Computed values

1. Hg$_{2}$TeF$_{5}$ in P4$_{1}$2$_{1}$2, #92: r2SCAN reflectivity difference ΔR between polarisations at λ = 633 nm 69 points
2. Pr3Nd2Te6 in C2/m: r2SCAN reflectivity difference ΔR between polarisations at λ = 633 nm 0 points
3. Ba$_{2}$TaO$_{4}$ in P4/mmm, #123: r2SCAN reflectivity difference ΔR between polarisations at λ = 633 nm 2 points, imaginary part of the interband dielectric function averaged over 800–2500 nm 6.5, mean absorption cross section per unit volume of a small sphere in water at wavelengths from 700 to 1350 nm 39.9 μm² per μm³, mean absorption cross section per unit volume of a small sphere in water at wavelengths from 400 to 700 nm 5.3 μm² per μm³